DFT results

formula  space group  method  remark  result
rhombohedral KNbO3  R3m  SevenNet-0 (machine-learned potential)  -  conventional cell volume (hexagonal axes, 15 atoms) 204.9 Å³
BaSr3Au4Sn4  C2/m  LDA  doubtful: it relaxed to a cell whose proportions differ from the given one's by over 8%  conventional cell volume 627.6 Å³; number of formula units Z 2; volume per atom 26.15 Å³
layered α-lithium aluminium oxide  -  r²SCAN+D4  -  unit cell volume (hexagonal axes, 12 atoms) 94.74 Å³; volume per atom 7.895 Å³
tungstia  R-3c  MACE-MPA-0 (machine-learned potential)  -  volume of the unit cell (hexagonal axes, Z = 6) 341.4 Å³
InCl3  Cmc21  PBE  -  conventional cell volume 1034 Å³; number of formula units Z 8
Fe4O5  Cmcm  revTPSS  -  unit cell volume (36 atoms) 349.9 Å³; volume per atom 9.720 Å³
ScWFe  Imma  MACE-MPA-0 (machine-learned potential)  -  unit cell volume 196.2 Å³; number of formula units Z 4
CuScS2  R-3m  r²SCAN+rVV10  -  unit-cell volume (hexagonal axes, Z = 3) 201.6 Å³
BeHgGe2As4  I-42m  optPBE-vdW  -  unit cell volume (Z = 2) 377.0 Å³
dimolybdenum pentoxide  I-4  r2SCAN  -  unit cell volume (70 atoms) 913.5 Å³
MgNi4PbSi2  P-6m2  SevenNet-0 (machine-learned potential)  doubtful: it relaxed to a cell whose proportions differ from the given one's by over 8%  unit cell volume (Z = 1) 117.2 Å³
Al7GaP4As4  Pmm2  GFN1-xTB (tight binding)  -  unit cell volume 345.8 Å³; number of formula units Z 1
In3BAl2N6  Cm  PET-OMAD-S (machine-learned potential)  -  unit cell volume 287.6 Å³; number of formula units Z 2
B1 hafnium(IV) carbide  -  PBE  -  unit cell volume 100.3 Å³; number of atoms in the cell 8
zinc-blende gallium bismide  -  PET-OMat-S (machine-learned potential)  -  cell volume V 271.1 Å³; number of atoms in the cell 8
Sr2MgMoO6  I4/m  PBE  -  unit cell volume (Z = 2) 252.6 Å³